When MgAl2O4 spinel [Fd-3m] (-4.5% biaxial strain in the (001) plane) is calculated with DFT-PBEsol, the lowest optical phonon at the zone centre (negative if imaginary) is 238.3 cm⁻¹, the mean lattice thermal conductivity at 300 K is 34.29 W/(m K), the lattice thermal conductivity across the c axis at 300 K is 35.51 W/(m K), the lattice thermal conductivity along the c axis at 300 K is 31.86 W/(m K) and the mean lattice thermal conductivity at 300 K with a single isotope of each element is 34.70 W/(m K). In experiments on unstrained MgAl2O4 (Fd-3m), the thermal conductivity is 15 W/(m K) (ceramic). In experiments on unstrained MgAl2O4 (spinel, Fd-3m), the thermal conductivity is 14.6 W/(m K) (298 K).